First-principles data

BaTeSe₂ (space group C2/c), (001) surface plane, 14.4 Å thick film
functional: rVV10
remark: doubtful: it includes the strain energy of another functional's geometry
surface energy: 0.4 J/m²

LaNaOTe (space group P4/nmm), fixed LaNaOSe cell
functional: DFT-PBEsol
minimum optical phonon frequency ω_min at the Γ point (imaginary modes negative): 80.29 cm-1
average ε_∞: 6.523
directionally averaged long-wavelength refractive index: 2.554
signed birefringence (n_ε − n_ω): -0.136

Y(SeO₃)F (space group P1̄)
functional: DFT-r2SCAN
average volume per atom: 16 Å³/atom

Ag₂HfIrO₅ (space group Cmc2₁)
functional: DFT-r2SCAN
average volume per atom: 13 Å³/atom

P63/mmc MoSe2(0001) on I41/amd LuPO4(100)
functional: r2SCAN+rVV10 with HSE06 band edges
valence band offset E_v(MoSe₂) − E_v(LuPO₄): 3.37 eV
conduction band offset E_c(MoSe₂) − E_c(LuPO₄): -3.52 eV

BaRuIrO6 (space group P312)
functional: DFT-r2SCAN
Pugh ratio (K/G): 2.75
longitudinal acoustic velocity: 4.74 km/s
S-wave velocity V_S: 2.35 km/s
average sound velocity: 2.64 km/s
Debye temperature (Θ_D): 318 K
κ_L,min: 0.86 W/m·K

Sr₆Ag₂Zn (space group Fmmm)
functional: DFT-r2SCAN
average Bader charge of Sr: 0.92 e
average Bader charge of Ag: -1.83 e
average Bader charge of Zn: -1.86 e

ordered In₀.₅Ga₀.₅As₀.₇₅Sb₀.₂₅ (space group P3m1), pressure: 1 GPa
functional: GAM
minimum optical phonon frequency ω_min at the Γ point (imaginary modes negative): 30.72 cm-1